When monoclinic Rb3CuO2 in P21/c is calculated with PET-MAD-S 1.6 (machine-learned potential), the cell volume V is 564.9 Å³, the number of formula units Z is 4 and the volume per atom is 23.54 Å³. We ran DFT-PBE on cubic BaZrO3 in Pm-3m and found that its cell volume V (5 atoms) is 75.50 Å³. When cubic RbAu in F-43m is calculated with r2SCAN+rVV10, the cell volume V (Z = 4) is 453.0 Å³. We ran DFT-r2SCAN on tetragonal BaWS4 in I41/a and found that its cell volume V (Z = 4) is 692.6 Å³. When tetragonal Mg5Au4In in P4/mmm is calculated with DFT-r2SCAN, the cell volume V is 185.6 Å³ and the number of formula units Z is 1. We ran PET-OMat-S (machine-learned potential) on monoclinic Mg5NbO6 in C2/m and found that its cell volume V (Z = 2) is 247.1 Å³ and its volume per atom is 10.30 Å³. We ran DFT-r2SCAN on tetragonal InBrF2 in P42/mnm and found that its cell volume V (Z = 4) is 300.5 Å³ and its volume per atom is 18.78 Å³. We ran r2SCAN+D3(BJ) on monoclinic LiCdI3 in C2/m and found that its cell volume V is 736.6 Å³ and its number of atoms in the cell is 20. When LiTeF6 in Fm-3m is calculated with SevenNet-0 (machine-learned potential), the cell volume V is 532.6 Å³ and the number of atoms in the cell is 32. We ran rev-vdW-DF2 on α-GeS and found that its cell volume V is 170.8 Å³ and its number of formula units Z is 4. We ran SG4 on MoRu3Al2 in P4/mmm and found that its cell volume V is 81.64 Å³, its number of formula units Z is 1 and its volume per atom is 13.61 Å³. When cubic Ti2Co21B6 in Fm-3m is calculated with DFT-r2SCAN, the cell volume V is 1131 Å³ and the number of formula units Z is 4. When hexagonal LaTaSi3 in P63/mmc is calculated with DFT-r2SCAN, the cell volume V is 193.9 Å³, the number of atoms in the cell is 10 and the volume per atom is 19.39 Å³. We ran DFT-PBEsol on orthorhombic HfSi2GeSe8 in Cmm2 and found that its cell volume V is 541.0 Å³ and its number of atoms in the cell is 24. We ran DFT-r2SCAN on tetragonal TiNb2Mn3 in P4/mmm and found that its cell volume V is 83.10 Å³ and its number of atoms in the cell is 6. We ran GAM on tetragonal ordered Hg0.5Zn0.5Se in I-42d and found that its cell volume V is 456.4 Å³ and its number of atoms in the cell is 16.